Calculated properties

DFT (r2SCAN) predicts that ordered Pt₂Al₂.₅In₀.₅ (Cm) has an average distance from In to its 6 nearest neighbors of 2.758 Å and an average distance from Al to its 6 nearest neighbors of 2.647 Å.